crystal	symmetry	case	theory	result
intermetallic Ru₂Co₃Ni₂	#8	neutral Ni vacancy (next to 6 Co, 2 Ni and 4 Ru), 28 atoms per supercell	PBEsol	density of states within about 0.4 eV of the Fermi energy 1.482 states/eV per atom; spin polarization around the Fermi energy -14.62 %; M_tot per cell 14.92 μ_B; largest local magnetic moment (spin contribution) 1.376 μ_B
BaMg2AuAg	Fmm2	-	rVV10	density of states within about 0.4 eV of the Fermi energy 0.524 states/eV per atom
Y3PdZn3Si2	P31m	neutral Pd interstitial, 27-atom cell	PBEsol	density of states within about 0.4 eV of the Fermi energy 0.424 states/eV per atom
cobalt palladium selenide Co₂PdSe₄	#1	Cm atomic arrangement	HSE06	density of states within about 0.4 eV of the Fermi energy 0.274 states/eV per atom
intermetallic FeCo₂	#123	neutral Co vacancy (next to 8 Fe), 24 atoms per supercell	PBEsol	density of states within about 0.4 eV of the Fermi energy 1.036 states/eV per atom; spin polarization around the Fermi energy -67.78 %; M_tot per cell 47.41 μ_B; largest local magnetic moment (spin contribution) 2.737 μ_B
intermetallic PtPdNi₃	#12	neutral Pt on the Ni site (next to 5 Ni, 5 Pd and 1 Pt), 30 atoms per supercell	r²SCAN+rVV10	density of states within about 0.4 eV of the Fermi energy 0.990 states/eV per atom; spin polarization around the Fermi energy -62.26 %; M_tot per cell 18.19 μ_B; largest local magnetic moment (spin contribution) 0.992 μ_B
vanadium oxide VO₂	#12	-	LDA+U	density of states within about 0.4 eV of the Fermi energy 0.226 states/eV per atom; spin polarization around the Fermi energy 99.79 %; largest local magnetic moment (spin contribution) 1.373 μ_B
yttrium iridium oxide YIrO₅	#15	P atom occupying an O lattice site (site 1 of 3), sublattice concentration 1/20	LDA	density of states within about 0.4 eV of the Fermi energy 0.655 states/eV per atom